{"compound": "WMo2N3", "space_group": "No. 164", "method": "PBEsol", "volume of the conventional unit cell (12 atoms) [Å³]": 118.3, "volume per atom [Å³]": 9.856}